Na3CoIn3O8 in R-3m by HSE06 hybrid DFT => size of the largest magnetic moment inside any cobalt atomic sphere 1.15 μB
In2 S4 Te1 in I4/m, #87 by HSE06 with spin-orbit coupling where it matters, averaged at 300 K, over all directions => HSE06 mean hole effective mass m_h* 2.81 mₑ
Ba1 O6 Sr1 Zr2 in Imm2, #44, +2% [100] uniaxial strain, lateral dimensions fixed by PBE0@PBE => calculated direct band gap 6.025 eV
Ba2 Ga1 Nb1 O6 in Fm-3m, #225 by r2SCAN meta-GGA => static relative permittivity 33
F-43m InP(100) on Cmcm SnSe(010) by r2SCAN+rVV10 => work of separation W_sep 0.540 J m⁻², minimum distance across the interface d_min 2.79 Å, interface dipole (ID) 0.289 eV
C5H7N3S in P21/c, #14 by HSE06 hybrid DFT => calculated E_g^dir 4.94 eV, calculated band gap including spin-orbit coupling 4.94 eV
BaPd(SO4)2 in C2/m, F on O's site, site 4i at 0.36 0 0.03, in the growth that favours it most by r2SCAN with HSE06 band edges => formation energy in the +1 charge state with the Fermi level at the valence band maximum -0.76 eV, formation energy in the 0 charge state with the Fermi level at the valence band maximum 1.39 eV, formation energy in the -1 charge state with the Fermi level at the valence band maximum 3.61 eV
LaZn3As3 in R-3 by r2SCAN meta-GGA => in-plane (ab) electron effective mass 0.43 mₑ, m_e* along c 1.4 mₑ
Ag2SnSSe2 in Cmc21 by HSE06 hybrid DFT => cell volume per atom 27 A^3/atom
Mo3 S2 Se4 Te2 W1 in P3m1, #156 by r2SCAN+rVV10 => total DOS at the Fermi energy calculated with SOC 0.08 per eV per atom
NH4Sm(C2O4)(SO4)·H2O in P21/c by r2SCAN+rVV10 => effective mass of electrons 4.10 mₑ
C10H18N2O6Zn2 in P21/c by r2SCAN+rVV10 shifted to the HSE06 gap => refractive index extrapolated to infinite wavelength 1.65, ε_inf 2.73, index of refraction n for 589 nm light 1.67, Δn (long-wavelength limit) 0.094, optical anisotropy Δn (589 nm) 0.098, Abbe number V_d 62
boron triiodide in P63/m, #176 by DFT-LDA => hole conductivity effective mass (directional harmonic mean) 1.194 mₑ
chalcopyrite silver aluminum telluride by r2SCAN meta-GGA => largest principal value of the r2SCAN BTE lattice thermal conductivity tensor at 300 K 1.67 W m⁻¹ K⁻¹, κ_L(isotopically pure)/κ_L(natural) − 1 (r2SCAN, 300 K) 0.34 %
La2 Mg1 Sn8 in P4/mmm, #123 by r2SCAN meta-GGA => partial DOS of La 5d states at E_F per eV and La atom 0.42, partial DOS of La 4f states at E_F per eV and La atom 0.18, partial DOS of Sn 5s states at E_F per eV and Sn atom 0.071, partial DOS of Sn 5p states at E_F per eV and Sn atom 0.43
B2 Co5 In1 Mg2 in P4/mbm, #127 by r2SCAN meta-GGA (remark: metallic, and in good metals electrons carry most of the heat) => B/G 1.77, speed of longitudinal sound waves 6.03 km s⁻¹, v_t 3.42 km s⁻¹, mean acoustic wave velocity 3.81 km s⁻¹, Debye temperature (Θ_D) 502 K, theoretical minimum κ_L 1.4 W m⁻¹ K⁻¹